Simulation summary

Calculations on conduction-band electrons in barium tetragermanate-type BaSi4O9 (P321) with r²SCAN + spin-orbit coupling yield a highest power factor over relaxation time (300 K) of 4.2 ×10¹⁰ W/(m K² s), a highest power factor over relaxation time (600 K) of 14 ×10¹⁰ W/(m K² s) and a highest power factor over relaxation time (900 K) of 25 ×10¹⁰ W/(m K² s).
With r²SCAN + spin-orbit coupling, we obtain for p-type transport in Ca4PdO6 (R-3c) a highest power factor over relaxation time (300 K) of 18 ×10¹⁰ W/(m K² s), a highest power factor over relaxation time (600 K) of 21 ×10¹⁰ W/(m K² s) and a highest power factor over relaxation time (900 K) of 21 ×10¹⁰ W/(m K² s).
With HSE06 + spin-orbit coupling, we obtain for p-type transport in Be2SnGeAs4 (I-4) a highest power factor over relaxation time (300 K) of 6.7 ×10¹⁰ W/(m K² s), a highest power factor over relaxation time (600 K) of 25 ×10¹⁰ W/(m K² s) and a highest power factor over relaxation time (900 K) of 52 ×10¹⁰ W/(m K² s).
With HSE06 + spin-orbit coupling, we obtain for p-type transport in Rb3TlO3 (P2_1/c) (remark: The holes are so heavy that they may hop rather than move in bands, which the calculation assumes) a highest power factor over relaxation time (300 K) of 2.4 ×10¹⁰ W/(m K² s), a highest power factor over relaxation time (600 K) of 2.2 ×10¹⁰ W/(m K² s) and a highest power factor over relaxation time (900 K) of 2.2 ×10¹⁰ W/(m K² s).
Calculations on conduction-band electrons in Ca3Ir(CN)3 (P6_3/m) with HSE06 + spin-orbit coupling yield a highest power factor over relaxation time (300 K) of 4.0 ×10¹⁰ W/(m K² s), a highest power factor over relaxation time (600 K) of 11 ×10¹⁰ W/(m K² s) and a highest power factor over relaxation time (900 K) of 20 ×10¹⁰ W/(m K² s).
With HSE06 + spin-orbit coupling, we obtain for conduction-band electrons in Ga2GeSe (I-42d) a highest power factor over relaxation time (with a coefficient of at least 100 microvolt per K, 300 K) of 1.0 ×10¹⁰ W/(m K² s).
Calculations on electrons in ZnSnSbAs (R3m) with r²SCAN + spin-orbit coupling (remark: The undoped crystal's own electrons and holes change the coefficient by 10 μV/K or more up to 10¹⁹ per cm³ at 300 K, up to 10¹⁹ at 600 K and up to 10²⁰ at 900 K, and the second set's often at heavier doping and lower temperature too. Those values hang on the overlap, and on giving electrons and holes the same relaxation time. r2SCAN can close a real gap. HSE06 gives these bands a gap of 0.24 eV) yield a highest power factor over relaxation time (with a coefficient of at least 100 microvolt per K, 900 K) of 37 ×10¹⁰ W/(m K² s).
With HSE06 + spin-orbit coupling, we obtain for conduction-band electrons in HfNb3O6 (R-3) a highest power factor over relaxation time (300 K) of 11 ×10¹⁰ W/(m K² s), a highest power factor over relaxation time (600 K) of 10 ×10¹⁰ W/(m K² s) and a highest power factor over relaxation time (900 K) of 8.3 ×10¹⁰ W/(m K² s).
With HSE06 + spin-orbit coupling, we obtain for p-type transport in CaZrGe2O7 (C2) a highest power factor over relaxation time (300 K) of 12 ×10¹⁰ W/(m K² s), a highest power factor over relaxation time (600 K) of 17 ×10¹⁰ W/(m K² s) and a highest power factor over relaxation time (900 K) of 18 ×10¹⁰ W/(m K² s).
With HSE06 + spin-orbit coupling, we obtain for conduction-band electrons in defect chalcopyrite cadmium gallium sulfide (I-4) a highest power factor over relaxation time (300 K) of 2.0 ×10¹⁰ W/(m K² s), a highest power factor over relaxation time (600 K) of 5.4 ×10¹⁰ W/(m K² s) and a highest power factor over relaxation time (900 K) of 9.7 ×10¹⁰ W/(m K² s).
With r²SCAN + spin-orbit coupling, we obtain for conduction-band electrons in strontium yttrium tantalate (I4/m) a highest power factor over relaxation time (300 K) of 19 ×10¹⁰ W/(m K² s), a highest power factor over relaxation time (600 K) of 45 ×10¹⁰ W/(m K² s) and a highest power factor over relaxation time (900 K) of 69 ×10¹⁰ W/(m K² s).
Calculations on p-type transport in discandium trisulfide (C2/c) with HSE06 + spin-orbit coupling yield a highest power factor over relaxation time (300 K) of 8.6 ×10¹⁰ W/(m K² s), a highest power factor over relaxation time (600 K) of 28 ×10¹⁰ W/(m K² s) and a highest power factor over relaxation time (900 K) of 46 ×10¹⁰ W/(m K² s).
Calculations on electrons in ZnSnAsP (I212121) with HSE06 + spin-orbit coupling yield a highest power factor over relaxation time (with a coefficient of at least 100 microvolt per K, 300 K) of 1.1 ×10¹⁰ W/(m K² s).
Calculations on p-type transport in Cd4ZnO5 (R3m) with r²SCAN + spin-orbit coupling (remark: The undoped crystal's own electrons and holes change the coefficient by 10 μV/K or more up to 10¹⁹ per cm³ at 300 K, up to 10²⁰ at 600 K and up to 10²⁰ at 900 K, and the second set's often at heavier doping and lower temperature too. Those values, of which some even have their sign reversed, hang on the gap, and on giving electrons and holes the same relaxation time. r2SCAN usually makes a gap too narrow) yield a highest power factor over relaxation time (with a coefficient of at least 100 microvolt per K, 300 K) of 7.6 ×10¹⁰ W/(m K² s).
Calculations on electrons in Zn(HSeO3)2·2H2O (P21/c) with HSE06 + spin-orbit coupling yield a highest power factor over relaxation time (300 K) of 8.6 ×10¹⁰ W/(m K² s), a highest power factor over relaxation time (600 K) of 20 ×10¹⁰ W/(m K² s) and a highest power factor over relaxation time (900 K) of 25 ×10¹⁰ W/(m K² s).
Calculations on electrons in CsNbN2 (Fd-3m) with r²SCAN + spin-orbit coupling yield a highest power factor over relaxation time (300 K) of 5.2 ×10¹⁰ W/(m K² s), a highest power factor over relaxation time (600 K) of 20 ×10¹⁰ W/(m K² s) and a highest power factor over relaxation time (900 K) of 45 ×10¹⁰ W/(m K² s).
With r²SCAN + spin-orbit coupling, we obtain for p-type transport in BaCaAl4O8 (P-31m) a highest power factor over relaxation time (300 K) of 13 ×10¹⁰ W/(m K² s), a highest power factor over relaxation time (600 K) of 20 ×10¹⁰ W/(m K² s) and a highest power factor over relaxation time (900 K) of 22 ×10¹⁰ W/(m K² s).
Calculations on p-type transport in dibismuth tricarbonate (I2_13) with HSE06 + spin-orbit coupling yield a highest power factor over relaxation time (300 K) of 11 ×10¹⁰ W/(m K² s), a highest power factor over relaxation time (600 K) of 24 ×10¹⁰ W/(m K² s) and a highest power factor over relaxation time (900 K) of 33 ×10¹⁰ W/(m K² s).
Calculations on p-type transport in PtTi3S8 (R-3m) with r²SCAN + spin-orbit coupling (remark: The undoped crystal's own electrons and holes change the coefficient by 10 μV/K or more up to 10¹⁹ per cm³ at 600 K and up to 10²⁰ at 900 K, and the second set's often at heavier doping and lower temperature too. Those values hang on the gap, and on giving electrons and holes the same relaxation time. r2SCAN usually makes a gap too narrow. HSE06 gives these bands a gap of 0.74 eV) yield a highest power factor over relaxation time (300 K) of 9.0 ×10¹⁰ W/(m K² s), a highest power factor over relaxation time (600 K) of 32 ×10¹⁰ W/(m K² s) and a highest power factor over relaxation time (900 K) of 57 ×10¹⁰ W/(m K² s).
With r²SCAN + spin-orbit coupling, we obtain for holes in Sb2O(SO4)(TeO3) (P-1) a highest power factor over relaxation time (300 K) of 5.1 ×10¹⁰ W/(m K² s).
With HSE06 + spin-orbit coupling, we obtain for conduction-band electrons in CdZn4Te4S (Imm2) a highest power factor over relaxation time (300 K) of 1.4 ×10¹⁰ W/(m K² s), a highest power factor over relaxation time (600 K) of 4.3 ×10¹⁰ W/(m K² s) and a highest power factor over relaxation time (900 K) of 10 ×10¹⁰ W/(m K² s).
Calculations on p-type transport in cadmium(II) selenide (R3m) with HSE06 + spin-orbit coupling yield a highest power factor over relaxation time (300 K) of 5.9 ×10¹⁰ W/(m K² s), a highest power factor over relaxation time (600 K) of 16 ×10¹⁰ W/(m K² s) and a highest power factor over relaxation time (900 K) of 30 ×10¹⁰ W/(m K² s).
Calculations on p-type transport in YZnAsO (P4/nmm) with HSE06 + spin-orbit coupling yield a highest power factor over relaxation time (300 K) of 27 ×10¹⁰ W/(m K² s), a highest power factor over relaxation time (600 K) of 65 ×10¹⁰ W/(m K² s) and a highest power factor over relaxation time (900 K) of 98 ×10¹⁰ W/(m K² s).
Calculations on p-type transport in MgCdS2 (P-4m2) with HSE06 + spin-orbit coupling yield a highest power factor over relaxation time (300 K) of 17 ×10¹⁰ W/(m K² s), a highest power factor over relaxation time (600 K) of 53 ×10¹⁰ W/(m K² s) and a highest power factor over relaxation time (900 K) of 84 ×10¹⁰ W/(m K² s).
Calculations on conduction-band electrons in 1:2 ordered perovskite barium calcium niobate with r²SCAN + spin-orbit coupling yield a highest power factor over relaxation time (300 K) of 28 ×10¹⁰ W/(m K² s), a highest power factor over relaxation time (600 K) of 61 ×10¹⁰ W/(m K² s) and a highest power factor over relaxation time (900 K) of 82 ×10¹⁰ W/(m K² s).
Calculations on p-type transport in AgBS2 (R3c) with HSE06 + spin-orbit coupling yield a highest power factor over relaxation time (300 K) of 6.4 ×10¹⁰ W/(m K² s), a highest power factor over relaxation time (600 K) of 13 ×10¹⁰ W/(m K² s) and a highest power factor over relaxation time (900 K) of 16 ×10¹⁰ W/(m K² s).
With HSE06 + spin-orbit coupling, we obtain for conduction-band electrons in InGeO3 (C2/c) a highest power factor over relaxation time (300 K) of 9.0 ×10¹⁰ W/(m K² s), a highest power factor over relaxation time (600 K) of 21 ×10¹⁰ W/(m K² s) and a highest power factor over relaxation time (900 K) of 30 ×10¹⁰ W/(m K² s).
Calculations on electrons in Tm2CdGe2 (P4/mbm) with r²SCAN + spin-orbit coupling (remark: The undoped crystal's own electrons and holes change the coefficient by 10 μV/K or more up to 10²¹ per cm³ at 300 K, up to 10²¹ at 600 K and up to 10²¹ at 900 K, and the second set's often at heavier doping and lower temperature too. Those values, of which some even have their sign reversed, hang on the overlap, and on giving electrons and holes the same relaxation time. r2SCAN can close a real gap. In the DFT code and without spin-orbit coupling, HSE06 gives these bands no gap) yield a highest power factor over relaxation time (300 K) of 0.0038 ×10¹⁰ W/(m K² s).
Calculations on conduction-band electrons in cadmium monosulfide (P6_3mc) with HSE06 + spin-orbit coupling yield a highest power factor over relaxation time (300 K) of 1.7 ×10¹⁰ W/(m K² s), a highest power factor over relaxation time (600 K) of 4.6 ×10¹⁰ W/(m K² s) and a highest power factor over relaxation time (900 K) of 8.4 ×10¹⁰ W/(m K² s).
Calculations on conduction-band electrons in lakargiite (calcium zirconium trioxide) with r²SCAN + spin-orbit coupling yield a highest power factor over relaxation time (with a coefficient of at least 100 microvolt per K, 300 K) of 12 ×10¹⁰ W/(m K² s).
With r²SCAN + spin-orbit coupling, we obtain for holes in BiMgO(AsO4) (P-1) a highest power factor over relaxation time (300 K) of 12 ×10¹⁰ W/(m K² s), a highest power factor over relaxation time (600 K) of 19 ×10¹⁰ W/(m K² s) and a highest power factor over relaxation time (900 K) of 20 ×10¹⁰ W/(m K² s).
Calculations on conduction-band electrons in AgAlP2S6 (C2) with HSE06 + spin-orbit coupling yield a highest power factor over relaxation time (300 K) of 8.7 ×10¹⁰ W/(m K² s), a highest power factor over relaxation time (600 K) of 17 ×10¹⁰ W/(m K² s) and a highest power factor over relaxation time (900 K) of 27 ×10¹⁰ W/(m K² s).